Computed values

formula & method & remark & result \\
\hline
CuAlSe$_2$(101)/ZnGeAs$_2$(101) stack, lattice match 2 & r2SCAN+rVV10 with HSE06 band edges & this method missed its lab check & valence offset (film less substrate) -1.23 eV; conduction offset (film less substrate) 0.06 eV \\
RbNdSe$_2$(0001)/rhombohedral MoS$_2$(0001) stack & r2SCAN+rVV10 with HSE06 band edges & 4f levels left out & valence offset (film less substrate) 0.997 eV; conduction offset (film less substrate) 2.09 eV \\
CaPtF$_6$(12$\bar{3}$2)/PtO$_2$(010) stack & r2SCAN+rVV10 with HSE06 band edges & - & valence offset (film less substrate) -1.69 eV; conduction offset (film less substrate) 0.84 eV \\
InGaAs$_2$(112) [zincblende (110)]/AgInS$_2$(110) stack, lattice match 2 & r2SCAN+rVV10 & not checked against measurements & valence offset (film less substrate) 0.67 eV; conduction offset (film less substrate) 0.12 eV \\
BaO$_2$(001)/ZnTe(100) stack & r2SCAN+rVV10 with HSE06 band edges & - & valence offset (film less substrate) -2.14 eV; conduction offset (film less substrate) -0.32 eV \\
ZrCl$_2$(0001)/MgTiO$_3$(0001) stack & r2SCAN+rVV10 with HSE06 band edges & - & valence offset (film less substrate) 2.21 eV; conduction offset (film less substrate) -1.69 eV \\
zinc-blende BN(110)/ZnTe(110) stack & r2SCAN+rVV10 with HSE06 band edges & - & valence offset (film less substrate) -2.27 eV; conduction offset (film less substrate) 1.48 eV \\
Ta$_2$O$_5$(100)/rhombohedral LaAlO$_3$(0001) stack & r2SCAN+rVV10 with HSE06 band edges & - & valence offset (film less substrate) 0.97 eV; conduction offset (film less substrate) 0.41 eV \\
P-3m1 HfSe2(0001) on Pmn21 Ag3PS4(010) & r2SCAN+rVV10 with HSE06 band edges & - & valence offset (film less substrate) 0.02 eV; conduction offset (film less substrate) -1.28 eV \\
I41/amd HfSiO4(110) on P21/c ZrO2(110) & r2SCAN+rVV10 with HSE06 band edges & - & valence offset (film less substrate) -1.22 eV; conduction offset (film less substrate) 0.871 eV \\
AlGaAs$_2$(100) [zincblende (110)]/Au$_2$O$_3$(110) stack & r2SCAN+rVV10 with HSE06 band edges & - & valence offset (film less substrate) 0.83 eV \\
ZrS$_3$(001)/GeSb$_2$Te$_4$(0001) stack & r2SCAN+rVV10 with HSE06 band edges & - & valence offset (film less substrate) -2.00 eV \\